Calculated properties

| crystal | symmetry | system | theory | remark | result |
|---|---|---|---|---|---|
| V2WO8 | Cm | - | r²SCAN | - | elastic stiffness C11 297 GPa; elastic stiffness C12 118 GPa; elastic stiffness C13 66.1 GPa; elastic stiffness C22 305 GPa; elastic stiffness C23 60.2 GPa; elastic stiffness C33 62.9 GPa |
| BN | F-43m | Be on B's site next to a vacancy of N | HSE | Be_B–v_N(-2) has rearranged away from the named sites | E(-/2-) - E_VBM 5.47 eV; E_CBM - E(-/2-) 0.33 eV |
| Ag₈SiTe₆ | Pmn2₁, no. 31 | - | r²SCAN+rVV10 | - | barycentre of the filled part of the Te 5p band referenced to the valence band edge E_v -2.89 eV |
| Ti₆Ge₂Si | P6̄2m, no. 189 | - | PET-MAD-S 1.6 (machine-learned potential) | - | elastic constant C44 91.52 GPa; isotropic Poisson ratio (VRH) 0.248; speed of sound (longitudinal, polycrystalline) 6.541 km s⁻¹; shear sound speed (polycrystalline) 3.785 km s⁻¹; Debye temperature from elastic constants 495.0 K |
| LaMgAuP₂ | P3m1, no. 156 | - | r²SCAN | without LO-TO splitting | highest optical phonon frequency at Γ 330 cm⁻¹ |
| Li14P2O3N6 | P-3 | electrons | r²SCAN+SOC | - | peak relaxation-time-normalized power factor at 300 K 13 ×10¹⁰ W/(m K² s); peak relaxation-time-normalized power factor at 600 K 36 ×10¹⁰ W/(m K² s); peak relaxation-time-normalized power factor at 900 K 53 ×10¹⁰ W/(m K² s) |
| tetragonal Sn(100) grown on α-SrTa₂O₆(100) | - | - | r²SCAN+rVV10 | this method failed a lab check: work of separation | work of interfacial separation 0.57 J m⁻² |
| C₄H₄Br₂ | P1̄, no. 2 | lattice fixed to that of C₄H₄I₂ | HSE06+D3 | doubtful | harmonic mean of the directional hole effective masses 4.007 m_0 |
| HfMoCo4Al2 | P4/mmm | - | r²SCAN | - | net magnetization 0.50 μ_B/atom |
| Nb₂CoSi₂ | C2/m, no. 12 | - | r²SCAN | - | enthalpy of formation -0.67 eV/atom |
| CoPt₃O₈ | R3̄m, no. 166 | absolute temperature 300 K | r²SCAN+rVV10 | - | v_median of heat carriers along the axis of smallest κ 1.1 km s⁻¹; median lifetime of heat-carrying phonons along the direction of lowest thermal conductivity 65 ps |
| LaMgCu₄ | F4̄3m, no. 216 | - | r²SCAN | - | L* value 80; CIELAB a* 5; CIELAB b* 5; chroma in the CIE L*a*b* colour space 7 |